Q: What does HSE06 give for Ge 3d5/2 core electrons in clinopyroxene MgGeO$_3$?
A: The binding energy relative to the valence band maximum is 28.95 eV.

Q: What does r2SCAN+rVV10 give for TaTeS (P2$_1$/m)?
A: The reflectivity for light of wavelength 450 nm is 30 %, the reflectivity for light of wavelength 550 nm is 33 %, the reflectivity for light of wavelength 633 nm is 37 % and the reflectivity for light of wavelength 650 nm is 38 %.